Calculated properties

r2SCAN+rVV10 predicts that AgIn3Sb2Te2 (P-4m2) (at 300 K) has a percentage ratio of third-order to harmonic forces under classical thermal sampling of 21, a four-phonon scattering as a percentage of all scattering of heat-carrying phonons of 28 and a coherence contribution to lattice thermal conductivity in percent of 3. r2SCAN+rVV10 predicts that PS2F (Pnna) (at 300 K) has a percentage ratio of third-order to harmonic forces under classical thermal sampling of 14, a four-phonon scattering as a percentage of all scattering of heat-carrying phonons of 26 and a coherence contribution to lattice thermal conductivity in percent of 8. r2SCAN meta-GGA gives CoTa2 (I4/mcm) (at 300 kelvin) a percentage ratio of third-order to harmonic forces under classical thermal sampling of 11, a four-phonon scattering as a percentage of all scattering of heat-carrying phonons of 5 and a coherence contribution to lattice thermal conductivity in percent of 0.00. r2SCAN meta-GGA predicts that ScY7O12 (C2/c) (at 600 kelvin) has a percentage ratio of third-order to harmonic forces under classical thermal sampling of 20, a four-phonon scattering as a percentage of all scattering of heat-carrying phonons of 4 and a coherence contribution to lattice thermal conductivity in percent of 18. r2SCAN+U predicts that CoNiLa2O6 (R-3) (at 600 kelvin) has a percentage ratio of third-order to harmonic forces under classical thermal sampling of 22, a four-phonon scattering as a percentage of all scattering of heat-carrying phonons of 19 and a coherence contribution to lattice thermal conductivity in percent of 33. r2SCAN meta-GGA predicts that CaZnSiO4·H2O (Cc) (at 600 kelvin) has a percentage ratio of third-order to harmonic forces under classical thermal sampling of 23. r2SCAN+rVV10 predicts that RhSeF (P3m1) (at 300 K) has a percentage ratio of third-order to harmonic forces under classical thermal sampling of 15, a four-phonon scattering as a percentage of all scattering of heat-carrying phonons of 5 and a coherence contribution to lattice thermal conductivity in percent of 0.00. r2SCAN meta-GGA predicts that RhMgCuO4 (Imma) (at 300 kelvin) has a percentage ratio of third-order to harmonic forces under classical thermal sampling of 16, a four-phonon scattering as a percentage of all scattering of heat-carrying phonons of 4 and a coherence contribution to lattice thermal conductivity in percent of 2. r2SCAN+rVV10 predicts that K2Hg3Ge2S8 (C2) (at 300 K) has a percentage ratio of third-order to harmonic forces under classical thermal sampling of 20, a four-phonon scattering as a percentage of all scattering of heat-carrying phonons of 13 and a coherence contribution to lattice thermal conductivity in percent of 18. r2SCAN+rVV10 predicts that Al2Si4O12 (P-1) (at 300 kelvin) has a percentage ratio of third-order to harmonic forces under classical thermal sampling of 13, a four-phonon scattering as a percentage of all scattering of heat-carrying phonons of 8 and a coherence contribution to lattice thermal conductivity in percent of 2. r2SCAN meta-GGA predicts that AlBa2H7 (C2/c) (at 600 kelvin) has a percentage ratio of third-order to harmonic forces under classical thermal sampling of 30, a four-phonon scattering as a percentage of all scattering of heat-carrying phonons of 13 and a coherence contribution to lattice thermal conductivity in percent of 23. r2SCAN+rVV10 gives TiPb15O17 (Pmm2) (at 300 kelvin) a percentage ratio of third-order to harmonic forces under classical thermal sampling of 18 and a four-phonon scattering as a percentage of all scattering of heat-carrying phonons of 9. r2SCAN meta-GGA predicts that YRbS4 (P4/nbm) (at 300 kelvin) has a percentage ratio of third-order to harmonic forces under classical thermal sampling of 19, a four-phonon scattering as a percentage of all scattering of heat-carrying phonons of 9 and a coherence contribution to lattice thermal conductivity in percent of 6. r2SCAN+rVV10 predicts that CdInSbSe (R3m) (at 600 K) has a percentage ratio of third-order to harmonic forces under classical thermal sampling of 30, a four-phonon scattering as a percentage of all scattering of heat-carrying phonons of 37 and a coherence contribution to lattice thermal conductivity in percent of 4. r2SCAN meta-GGA gives Ga2CuCaBa2F14 (C2/c) (at 300 kelvin) a percentage ratio of third-order to harmonic forces under classical thermal sampling of 20, a four-phonon scattering as a percentage of all scattering of heat-carrying phonons of 12 and a coherence contribution to lattice thermal conductivity in percent of 37. r2SCAN meta-GGA gives Li2PO2N (Cmc21) (at 600 K) a percentage ratio of third-order to harmonic forces under classical thermal sampling of 21, a four-phonon scattering as a percentage of all scattering of heat-carrying phonons of 11 and a coherence contribution to lattice thermal conductivity in percent of 8.